DFT results

rock-salt zinc(II) oxide
functional: HSE06 hybrid DFT
HSE06 conduction-band complexity factor: 1
smallest principal electron effective mass (HSE06): 0.23 m₀
largest principal electron effective mass (HSE06): 0.23 m₀
assured electron complexity factor (HSE06): 1
assured electron DOS mass mde calculated with the HSE06 hybrid functional: 0.23 m₀